First-principles data

rhombohedral ordered Mg$_{0.2}$Zn$_{0.8}$Se$_{0.4}$Te$_{0.6}$ (R3m), uniaxially strained by -2% along [11$\bar{2}$0]
functional: HSE06
computed band gap: 1.52 eV

monoclinic Cr$_3$Rh$_7$ (C2/m)
functional: r²SCAN
shear modulus: 138 GPa
Young's modulus: 343 GPa
Poisson ratio: 0.24
density: 10.7 g/cm³
hydrostatic bulk modulus: 224 GPa
universal anisotropy index: 0.46

cubic Ti$_3$InN (Pm$\bar{3}$m), uniaxially strained by -1.6% along [001]
functional: PBEsol
volume: 14.3 Å³/atom

LaCu7O12 (Im-3), (100) surface, ending in LaCu3O4 over 2 O and, on the other side, ending in 2 O over 2 O and 4 Cu
functional: r²SCAN
mean surface energy: 1.44 J/m²
mean tensile surface stress averaged over directions: 1.3 N/m

(110)-oriented triclinic MnAl$_3$ surface (P$\bar{1}$)
functional: r²SCAN
surface energy: 1.36 J/m2

trigonal BeScON (P3m1)
functional: HSE06
computed least direct gap: 4.84 eV

Cu5Al2 (Cccm)
functional: r²SCAN
interband ε2 (0.5 eV): 63
interband ε2 (0.75 eV): 28
interband ε2 (1 eV): 17
interband ε2 (1.25 eV): 9.5
interband ε2 (1.5 eV): 8.0
interband ε2 (2 eV): 8.4

(010)-oriented orthorhombic SrNiIn$_4$ surface (Cmcm), In termination above Sr
functional: r²SCAN
work function: 3.62 eV